Within r²SCAN, BaFePtP2 in No. 22 is found to have a unit cell volume of 404.4 Å³ and a number of atoms in the cell of 20.
Within PBEsol, Zn2GaPN4 in No. 82 is found to have a unit cell volume (16 atoms) of 168.9 Å³ and a volume per atom of 10.56 Å³.
Within LDA, CaZnSi2 in No. 63 is found to have a volume of the conventional unit cell (16 atoms) of 284.5 Å³.
Within SevenNet-0 (machine-learned potential), Mo2GaC in R3m is found to have a volume of the unit cell (hexagonal axes) of 163.0 Å³ and a number of formula units Z of 3.